{"compound": "PrAlH6", "space_group": "R-3m", "method": "r²SCAN", "mean atoms-in-molecules (AIM) basin volume for Pr [Å^3]": 18.5, "mean atoms-in-molecules (AIM) basin volume for Al [Å^3]": 4.4, "mean atoms-in-molecules (AIM) basin volume for H [Å^3]": 8.7}
{"compound": "C20H20CoN6O10", "space_group": "#2", "method": "r2SCAN+rVV10", "mean atoms-in-molecules (AIM) basin volume for Co [Å^3]": 9.3, "mean atoms-in-molecules (AIM) basin volume for C [Å^3]": 9.9, "mean atoms-in-molecules (AIM) basin volume for O [Å^3]": 16.0, "mean atoms-in-molecules (AIM) basin volume for N [Å^3]": 11.6, "mean atoms-in-molecules (AIM) basin volume for H [Å^3]": 4.5}
{"compound": "Nb5Ta4Zr", "space_group": "#123", "method": "r²SCAN", "mean atoms-in-molecules (AIM) basin volume for Zr [Å^3]": 17.4, "mean atoms-in-molecules (AIM) basin volume for Ta [Å^3]": 18.9, "mean atoms-in-molecules (AIM) basin volume for Nb [Å^3]": 18.3}
{"compound": "BaFrS4Sb", "space_group": "#11", "method": "r2SCAN+rVV10", "mean atoms-in-molecules (AIM) basin volume for Fr [Å^3]": 43.8, "mean atoms-in-molecules (AIM) basin volume for Ba [Å^3]": 27.2, "mean atoms-in-molecules (AIM) basin volume for Sb [Å^3]": 18.3, "mean atoms-in-molecules (AIM) basin volume for S [Å^3]": 35.8}
{"compound": "BCa2Rh2", "space_group": "#15", "method": "r²SCAN", "mean atoms-in-molecules (AIM) basin volume for Ca [Å^3]": 14.2, "mean atoms-in-molecules (AIM) basin volume for Rh [Å^3]": 26.2, "mean atoms-in-molecules (AIM) basin volume for B [Å^3]": 10.3}
{"compound": "rock-salt LuS", "space_group": "Fm-3m", "method": "r²SCAN", "mean atoms-in-molecules (AIM) basin volume for Lu [Å^3]": 14.1, "mean atoms-in-molecules (AIM) basin volume for S [Å^3]": 24.4}
{"compound": "MgPd2Zn", "space_group": "#123", "method": "r²SCAN", "mean atoms-in-molecules (AIM) basin volume for Mg [Å^3]": 5.5, "mean atoms-in-molecules (AIM) basin volume for Pd [Å^3]": 21.1, "mean atoms-in-molecules (AIM) basin volume for Zn [Å^3]": 11.3}
{"compound": "GaNiSrZn2", "space_group": "#44", "method": "r²SCAN", "mean atoms-in-molecules (AIM) basin volume for Sr [Å^3]": 18.7, "mean atoms-in-molecules (AIM) basin volume for Ni [Å^3]": 18.0, "mean atoms-in-molecules (AIM) basin volume for Zn [Å^3]": 18.6, "mean atoms-in-molecules (AIM) basin volume for Ga [Å^3]": 20.9}
{"compound": "AlBa2Ge4Zn3", "space_group": "#115", "method": "r²SCAN", "mean atoms-in-molecules (AIM) basin volume for Ba [Å^3]": 25.5, "mean atoms-in-molecules (AIM) basin volume for Zn [Å^3]": 16.8, "mean atoms-in-molecules (AIM) basin volume for Al [Å^3]": 12.1, "mean atoms-in-molecules (AIM) basin volume for Ge [Å^3]": 26.2}
{"compound": "BaTi2O5 (barium dititanate)", "space_group": "#5", "method": "r²SCAN", "mean atoms-in-molecules (AIM) basin volume for Ba [Å^3]": 21.9, "mean atoms-in-molecules (AIM) basin volume for Ti [Å^3]": 7.1, "mean atoms-in-molecules (AIM) basin volume for O [Å^3]": 13.2}
{"compound": "Ni3P4RhY2", "space_group": "#115", "method": "r²SCAN", "mean atoms-in-molecules (AIM) basin volume for Y [Å^3]": 14.0, "mean atoms-in-molecules (AIM) basin volume for Ni [Å^3]": 11.9, "mean atoms-in-molecules (AIM) basin volume for Rh [Å^3]": 16.8, "mean atoms-in-molecules (AIM) basin volume for P [Å^3]": 16.4}
{"compound": "CsF6NaNp", "space_group": "#163", "method": "r2SCAN+U", "mean atoms-in-molecules (AIM) basin volume for Cs [Å^3]": 38.4, "mean atoms-in-molecules (AIM) basin volume for Na [Å^3]": 8.3, "mean atoms-in-molecules (AIM) basin volume for Np [Å^3]": 17.2, "mean atoms-in-molecules (AIM) basin volume for F [Å^3]": 18.9}